Computed values

At the r2SCAN level, VTl2F4 (I4/mmm) shows a unit-cell volume (Z = 2) of 238.9 Å³ and a volume per atom of 17.06 Å³.

At the r2SCAN level, B2CN2 (#156) shows a unit cell volume (Z = 6) of 175.2 Å³.

According to PBE+U, Pb2FeNbO6 (#225) has a volume of the conventional unit cell (40 atoms) of 530.0 Å³ and a volume per atom of 13.25 Å³.

At the r2SCAN level, K3YV2O8 (#164) shows a unit cell volume of 228.3 Å³ and a number of formula units Z of 1.